crystal & space group & functional & result \\
\hline
SrTa$_2$O$_6$ & C2/m & r2SCAN & unit cell volume (18 atoms) 264.5 Å³ \\
Ba$_2$ZnSi$_2$O$_7$ & C2/c & B3LYP & unit cell volume 740.2 Å³; number of atoms in the cell 48 \\
Mg3ZnS4 & P-43m & HSE06 & unit cell volume 176.0 Å³; number of formula units Z 1 \\
AlNb$_3$O$_6$ & P-1 & r2SCAN & unit cell volume (Z = 2) 254.4 Å³; volume per atom 12.72 Å³ \\
NaKS & P4/nmm & PBEsol+D3(BJ) & unit cell volume 148.7 Å³; number of atoms in the cell 6 \\
LiMnTe$_2$ & I-42d & r2SCAN & unit cell volume 487.8 Å³; number of formula units Z 4 \\
RbAg2Cl3 & Immm & HSE06 & unit cell volume 333.4 Å³; number of formula units Z 2 \\
SrSc$_2$In$_9$ & P4/mmm & r2SCAN & unit cell volume (12 atoms) 292.4 Å³; volume per atom 24.37 Å³ \\